DFT results

At the r²SCAN level, the (001) surface of Na4CdOF4 [P4/nmm] shows an E_surf of 0.4 J m-2.
According to r2SCAN+D3(BJ), YSbOS2 [P4/nmm] (on the lattice of BiSbOS2) has a mean distance to the closest neighbouring atom of 2.410 Å and a mean bond length between the Y site and its 4 nearest neighbours of 2.244 Å.